## Ag$_{2}$SO$_{4}$ (011) (Fddd)/CuGaSe$_{2}$ (110) (I$\bar{4}$2d) interface
r2SCAN+rVV10 results
work of interfacial separation: 0.919 J/m²
minimum distance across the interface d$_{min}$: 1.94 angstrom
interface dipole barrier: -0.289 eV

## P63/mmc Zr(10-10) on R-3c AlF3(01-12)
r2SCAN+rVV10 results
remark: this method failed a lab check: work of separation
work of interfacial separation: 0.901 J/m²

## NbSi$_{2}$ (0001) (P6$_{2}$22)/Sn (110) (I4$_{1}$/amd) interface
r2SCAN+rVV10 results
work of interfacial separation: 2.02 J/m²
minimum distance across the interface d$_{min}$: 2.68 angstrom
contact potential difference (CPD): -0.46 eV

## Fm-3m Al(111) on P63/mmc WSe2(0001)
r2SCAN+rVV10 results
remark: this method failed a lab check: work of separation
work of interfacial separation: 0.405 J/m²

## SnSe$_{2}$ (0001) (P$\bar{3}$m1)/Cu$_{2}$ZnGeSe$_{4}$ (101) (I$\bar{4}$2m) interface
r2SCAN+rVV10 results
work of interfacial separation: 0.27 J/m²
minimum distance across the interface d$_{min}$: 2.35 angstrom
interface dipole barrier: 0.18 eV

## R-3m As(0001) on I4/mmm TaNi2(110)
r2SCAN+rVV10 results
work of interfacial separation: 1.97 J/m²
minimum distance across the interface d$_{min}$: 2.31 angstrom
contact potential difference (CPD): -0.19 eV

## Ir (111) in contact with Si-terminated La$_{2}$SiO$_{5}$ (010)
r2SCAN+rVV10 results
remark: this method failed a lab check: a work of adhesion's change between two substrates
work of separation (WoS): 1.10 J/m²
work of adhesion W$_{ad}$ (at most 2γ_metal): 1.10 J/m²
contact angle: 128 degrees

## Be(0001) on YB6(111) (calcium hexaboride structure)
r2SCAN+rVV10 results
work of separation (WoS): 2.46 J/m²
work of adhesion W$_{ad}$ (at most 2γ_metal): 2.46 J/m²
contact angle: 77 degrees
interfacial separation: 1.64 angstrom

## MgCl$_{2}$ (0001) (P$\bar{3}$m1)/Sr$_{3}$V$_{2}$O$_{8}$ (0001) (R$\bar{3}$m) interface
r2SCAN+rVV10 results
work of interfacial separation: 0.232 J/m²
minimum distance across the interface d$_{min}$: 3.14 angstrom
interface dipole barrier: 0.0474 eV

## CoAl(110) on MoB(112) (α-MoB structure)
r2SCAN+rVV10 results
work of separation (WoS): 3.90 J/m²
work of adhesion W$_{ad}$ (at most 2γ_metal): 3.90 J/m²
contact angle: 63 degrees
interfacial separation: 1.65 angstrom

## Ia-3 Lu2O3(110) on Ia-3 In2O3(110)
r2SCAN+rVV10 results
work of interfacial separation: 3.24 J/m²
minimum distance across the interface d$_{min}$: 2.15 angstrom
interface dipole barrier: -1.23 eV

## BeSiN$_{2}$ (010) (Pna2$_{1}$)/BaMg$_{2}$Sb$_{2}$ (10$\bar{1}$1) (P$\bar{3}$m1) interface
r2SCAN+rVV10 results
work of interfacial separation: 1.06 J/m²
minimum distance across the interface d$_{min}$: 2.11 angstrom
interface dipole barrier: 1.21 eV

## MoSe$_{2}$ (0001) (P6$_{3}$/mmc)/MgAl$_{2}$C$_{2}$ (0001) (P$\bar{3}$m1) interface, fit 2
r2SCAN+rVV10 results
work of interfacial separation: 0.459 J/m²
minimum distance across the interface d$_{min}$: 2.94 angstrom
interface dipole barrier: 0.483 eV

## Ir (001) in contact with MoSi-terminated Mo$_{3}$Si (001)
r2SCAN+rVV10 results
remark: this method failed its lab check
work of separation (WoS): 5.41 J/m²
work of adhesion W$_{ad}$ (at most 2γ_metal): 5.41 J/m²
contact angle: 58 degrees

## Ba$_{2}$ZnSb$_{2}$ (110) (Ibam)/RbSmO$_{2}$ (10$\bar{1}$4) (R$\bar{3}$m) interface
r2SCAN+rVV10 results
work of interfacial separation: 0.50 J/m²
minimum distance across the interface d$_{min}$: 2.50 angstrom
interface dipole barrier: 0.66 eV

## GeO$_{2}$ (110) (P4$_{2}$/mnm)/Sr$_{3}$As$_{4}$ (110) (Fdd2) interface
r2SCAN+rVV10 results
work of interfacial separation: 1.15 J/m²
minimum distance across the interface d$_{min}$: 2.43 angstrom
interface dipole barrier: 1.85 eV

## BeSe (110) (F$\bar{4}$3m)/Bi$_{2}$Se$_{3}$ (0001) (R$\bar{3}$m) interface
r2SCAN+rVV10 results
work of interfacial separation: 0.234 J/m²
minimum distance across the interface d$_{min}$: 3.57 angstrom
interface dipole barrier: -0.0109 eV

## WSe$_{2}$ (0001) (P6$_{3}$/mmc)/SnSe$_{2}$ (0001) (P$\bar{3}$m1) interface
r2SCAN+rVV10 results
work of separation (WoS): 0.27 J/m²
closest atomic contact across the interface: 3.59 angstrom

## CdF$_{2}$ (110) (Fm$\bar{3}$m)/ZnF$_{2}$ (110) (P4$_{2}$/mnm) interface
r2SCAN+rVV10 results
work of interfacial separation: 0.803 J/m²
minimum distance across the interface d$_{min}$: 1.92 angstrom
interface dipole barrier: -1.49 eV

## LaN (100) (Fm$\bar{3}$m)/Ba$_{3}$SiO$_{5}$ (001) (I4/mcm) interface
r2SCAN+rVV10 results
work of interfacial separation: 0.690 J/m²
minimum distance across the interface d$_{min}$: 2.33 angstrom
interface dipole barrier: 1.64 eV

## Mo$_{3}$Ga (100) (Pm$\bar{3}$n)/CdAs$_{2}$O$_{6}$ (10$\bar{1}$2) (P$\bar{3}$1m) interface
r2SCAN+rVV10 results
remark: this method failed a lab check: work of separation
work of interfacial separation: 3.00 J/m²

## Ia-3 Gd2O3(110) on F-43m InAs(110)
r2SCAN+rVV10 results
work of interfacial separation: 0.65 J/m²
minimum distance across the interface d$_{min}$: 2.13 angstrom
interface dipole barrier: -1.58 eV

## P4/nmm NdSF(001) on Pnma AlO2H(100)
r2SCAN+rVV10 results
work of interfacial separation: 0.358 J/m²
minimum distance across the interface d$_{min}$: 2.03 angstrom
interface dipole barrier: 0.391 eV

## R-3m CuCrO2(1-102) on P4/nmm PrOCl(001)
r2SCAN+rVV10 results
work of interfacial separation: 0.44 J/m²
minimum distance across the interface d$_{min}$: 2.67 angstrom
interface dipole barrier: 0.46 eV

## Ag$_{2}$GeS$_{3}$ (100) (Cmc2$_{1}$)/SnO$_{2}$ (110) (P4$_{2}$/mnm) interface
r2SCAN+rVV10 results
work of interfacial separation: 0.443 J/m²
minimum distance across the interface d$_{min}$: 2.40 angstrom
interface dipole barrier: -0.283 eV

## CuZn (110) in contact with ReB$_{2}$ (10$\bar{1}$0)
r2SCAN+rVV10 results
work of separation (WoS): 3.82 J/m²
work of adhesion W$_{ad}$ (at most 2γ_metal): 3.23 J/m²
contact angle: 0 degrees
interfacial separation: 1.86 angstrom

## Ti (10$\bar{1}$1) (P6$_{3}$/mmc)/YP (100) (Fm$\bar{3}$m) interface
r2SCAN+rVV10 results
work of interfacial separation: 2.66 J/m²
minimum distance across the interface d$_{min}$: 2.51 angstrom
contact potential difference (CPD): -0.10 eV

## NiSi (011) (Pnma)/BN (0001) (P6$_{3}$/mmc) interface
r2SCAN+rVV10 results
remark: this method failed a lab check: work of separation
work of interfacial separation: 0.37 J/m²

## Pt(111) on Li2O(111) (antifluorite structure)
r2SCAN+rVV10 results
remark: this method failed a lab check: a work of adhesion's change between two substrates
work of separation (WoS): 0.860 J/m²
work of adhesion W$_{ad}$ (at most 2γ_metal): 0.860 J/m²
contact angle: 126 degrees

## Pd (111) in contact with quartz-structured SiO$_{2}$ (0001)
r2SCAN+rVV10 results
remark: this method failed a lab check: a work of adhesion's change between two substrates
work of separation (WoS): 0.410 J/m²
work of adhesion W$_{ad}$ (at most 2γ_metal): 0.414 J/m²
contact angle: 141 degrees

## NbO (100) (Pm$\bar{3}$m)/NiB (010) (Cmcm) interface
r2SCAN+rVV10 results
work of interfacial separation: 4.28 J/m²
minimum distance across the interface d$_{min}$: 2.40 angstrom
contact potential difference (CPD): -2.15 eV

## ZnS (110) (F$\bar{4}$3m)/SnNb$_{2}$O$_{6}$ (100) (C2/c) interface
r2SCAN+rVV10 results
work of interfacial separation: 0.376 J/m²
minimum distance across the interface d$_{min}$: 1.98 angstrom
interface dipole barrier: 1.47 eV